{"formula": "Mg4Cd2STe5", "sg": "P3m1", "xc": "DFT (PBEsol)", "average volume per atom [Å3/atom]": 25}
{"formula": "Sr3AlP3", "sg": "Cmce", "xc": "r²SCAN+rVV10 and r²SCAN", "conduction-band Fröhlich electron–phonon coupling constant": 1.22, "polaron binding energy for electrons [meV]": 41, "polaron effective mass m*_p (electron) [m0]": 0.75, "Frohlich coupling strength for holes": 1.65, "h⁺ polaron binding energy [meV]": 56}
{"formula": "K2Pa2Se5", "sg": "Cmce", "xc": "r²SCAN+rVV10", "energy above the ground-state hull [meV per atom]": 1, "cohesive energy per atom [eV/atom]": 4.88, "volumetric mass density [g/cm3]": 6.25, "formation energy with SOC [eV/atom]": -1.657}
{"formula": "YbSb2O4Cl", "sg": "P4/mmm", "xc": "r2SCAN meta-GGA", "number of 5p electrons per antimony atom in filled states": 1.5, "occupied Sb 5p band centre relative to the VBM [eV]": -4.26, "number of 2p electrons per oxygen atom in filled states": 5.0, "occupied O 2p band centre relative to the VBM [eV]": -3.72, "number of 3p electrons per chlorine atom in filled states": 5.6, "occupied Cl 3p band centre relative to the VBM [eV]": -2.26}